Calculated properties

* In1 Mg1 S4 Sc1 (Imma, No. 74): r²SCAN shear modulus 30.2 GPa, E 79.9 GPa, Poisson ratio (ν) 0.33, density 3.39 g/cm3, bulk modulus 76.2 GPa, universal anisotropy index (5G_V/GR + KV/KR − 6) 0.87